Q: What does r²SCAN give for Sc3As [Pnma]?
A: The absorption of a small sphere in water (400 to 700 nm) is 21 μm²/μm³ and the absorption of a small sphere in water (700 to 1350 nm) is 6.6 μm²/μm³.

Task: estimate the r²SCAN result for ZrNb2C2 [Immm].
Answer: absorption of a small sphere in water (400 to 700 nm) 14 μm²/μm³ and absorption of a small sphere in water (700 to 1350 nm) 6.3 μm²/μm³

Task: estimate the r²SCAN result for MgAgAu2Zn [P2_1/m].
Answer: absorption of a small sphere in water (400 to 700 nm) 19 μm²/μm³ and absorption of a small sphere in water (700 to 1350 nm) 2.2 μm²/μm³

Q: What does r²SCAN give for Li2MgHg3 [P4/mmm]?
A: The absorption of a small sphere in water (400 to 700 nm) is 9.2 μm²/μm³ and the absorption of a small sphere in water (700 to 1350 nm) is 1.9 μm²/μm³.

Q: What does r²SCAN give for Mg2AuZn [Fm-3m]?
A: The absorption of a small sphere in water (400 to 700 nm) is 5.7 μm²/μm³ and the absorption of a small sphere in water (700 to 1350 nm) is 1.8 μm²/μm³.

Task: estimate the r²SCAN result for skutterudite LaOs4As12.
Answer: absorption of a small sphere in water (400 to 700 nm) 5.7 μm²/μm³ and absorption of a small sphere in water (700 to 1350 nm) 1.3 μm²/μm³

Q: What does r²SCAN give for CsCl-type FeCo?
A: The absorption of a small sphere in water (400 to 700 nm) is 13 μm²/μm³ and the absorption of a small sphere in water (700 to 1350 nm) is 6.4 μm²/μm³.

Task: estimate the r²SCAN+rVV10 result for Nb2CSb2 [R-3m].
Answer: absorption of a small sphere in water (400 to 700 nm) 12 μm²/μm³ and absorption of a small sphere in water (700 to 1350 nm) 4.7 μm²/μm³

Q: What does r²SCAN give for LuRu3B2 [P6/mmm]?
A: The absorption of a small sphere in water (400 to 700 nm) is 17 μm²/μm³ and the absorption of a small sphere in water (700 to 1350 nm) is 4.5 μm²/μm³.

Q: What does r²SCAN give for Sc2Pd [Fd-3m]?
A: The absorption of a small sphere in water (400 to 700 nm) is 17 μm²/μm³ and the absorption of a small sphere in water (700 to 1350 nm) is 5.7 μm²/μm³.

Q: What does r²SCAN give for VRuRh4 [Cmmm]?
A: The absorption of a small sphere in water (400 to 700 nm) is 6.1 μm²/μm³ and the absorption of a small sphere in water (700 to 1350 nm) is 1.7 μm²/μm³.

Q: What does r²SCAN give for CaY2InN [P4/mmm]?
A: The absorption of a small sphere in water (400 to 700 nm) is 14 μm²/μm³ and the absorption of a small sphere in water (700 to 1350 nm) is 4.9 μm²/μm³.

Task: estimate the r²SCAN result for La2ZnRhO6 [R-3].
Answer: absorption of a small sphere in water (400 to 700 nm) 4.0 μm²/μm³ and absorption of a small sphere in water (700 to 1350 nm) 1.1 μm²/μm³

Task: estimate the r²SCAN result for Sc3Ir4Sn [R-3m].
Answer: absorption of a small sphere in water (400 to 700 nm) 16 μm²/μm³ and absorption of a small sphere in water (700 to 1350 nm) 4.6 μm²/μm³

Task: estimate the r²SCAN+rVV10 result for BaLaI4 [C2/c].
Answer: absorption of a small sphere in water (400 to 700 nm) 4.3 μm²/μm³ and absorption of a small sphere in water (700 to 1350 nm) 5.2 μm²/μm³

Q: What does r²SCAN give for SmFeB4 [Pbam]?
A: The absorption of a small sphere in water (400 to 700 nm) is 15 μm²/μm³ and the absorption of a small sphere in water (700 to 1350 nm) is 5.6 μm²/μm³.

Task: estimate the r²SCAN result for Y2Rh4IrB4 [Fmmm].
Answer: absorption of a small sphere in water (400 to 700 nm) 16 μm²/μm³ and absorption of a small sphere in water (700 to 1350 nm) 4.3 μm²/μm³

Q: What does r²SCAN give for SrCoPH [P4/nmm]?
A: The absorption of a small sphere in water (400 to 700 nm) is 20 μm²/μm³ and the absorption of a small sphere in water (700 to 1350 nm) is 9.5 μm²/μm³.

Q: What does r²SCAN give for LaRuZn3 [P2_1/m]?
A: The absorption of a small sphere in water (400 to 700 nm) is 13 μm²/μm³ and the absorption of a small sphere in water (700 to 1350 nm) is 4.6 μm²/μm³.

Q: What does r²SCAN give for Ca3Cu2Zn7 [R-3m]?
A: The absorption of a small sphere in water (400 to 700 nm) is 30 μm²/μm³ and the absorption of a small sphere in water (700 to 1350 nm) is 2.8 μm²/μm³.

Task: estimate the r²SCAN result for Ta3Nb7 [C2/m].
Answer: absorption of a small sphere in water (400 to 700 nm) 14 μm²/μm³ and absorption of a small sphere in water (700 to 1350 nm) 4.5 μm²/μm³

Task: estimate the r²SCAN result for TaVB3 [Cmcm].
Answer: absorption of a small sphere in water (400 to 700 nm) 15 μm²/μm³ and absorption of a small sphere in water (700 to 1350 nm) 4.3 μm²/μm³

Task: estimate the r²SCAN result for Mg2CuSi [Amm2].
Answer: absorption of a small sphere in water (400 to 700 nm) 10 μm²/μm³ and absorption of a small sphere in water (700 to 1350 nm) 5.8 μm²/μm³

Task: estimate the r²SCAN result for zirconium diphosphide [I4/mcm].
Answer: absorption of a small sphere in water (400 to 700 nm) 7.3 μm²/μm³ and absorption of a small sphere in water (700 to 1350 nm) 3.4 μm²/μm³

Q: What does r²SCAN give for BaMgGaAl2 [Imm2]?
A: The absorption of a small sphere in water (400 to 700 nm) is 13 μm²/μm³ and the absorption of a small sphere in water (700 to 1350 nm) is 5.5 μm²/μm³.

Q: What does r²SCAN give for LaZrPt [P4/nmm]?
A: The absorption of a small sphere in water (400 to 700 nm) is 18 μm²/μm³ and the absorption of a small sphere in water (700 to 1350 nm) is 5.7 μm²/μm³.

Q: What does r²SCAN give for Nb2Pt9Al [P4/mmm]?
A: The absorption of a small sphere in water (400 to 700 nm) is 7.0 μm²/μm³ and the absorption of a small sphere in water (700 to 1350 nm) is 3.1 μm²/μm³.

Task: estimate the r²SCAN result for MgPd15Cu4 [P4/mmm].
Answer: absorption of a small sphere in water (400 to 700 nm) 17 μm²/μm³ and absorption of a small sphere in water (700 to 1350 nm) 3.7 μm²/μm³

Task: estimate the r²SCAN result for Ta2RhSi2 [C2/m].
Answer: absorption of a small sphere in water (400 to 700 nm) 12 μm²/μm³ and absorption of a small sphere in water (700 to 1350 nm) 4.3 μm²/μm³

Q: What does r²SCAN give for YCuGa2 [Cmcm]?
A: The absorption of a small sphere in water (400 to 700 nm) is 20 μm²/μm³ and the absorption of a small sphere in water (700 to 1350 nm) is 7.3 μm²/μm³.

Q: What does r²SCAN give for YRhCu [P-6m2]?
A: The absorption of a small sphere in water (400 to 700 nm) is 13 μm²/μm³ and the absorption of a small sphere in water (700 to 1350 nm) is 5.5 μm²/μm³.

Task: estimate the r²SCAN+rVV10 result for CuZnTe2 [R3m].
Answer: absorption of a small sphere in water (400 to 700 nm) 5.5 μm²/μm³ and absorption of a small sphere in water (700 to 1350 nm) 31 μm²/μm³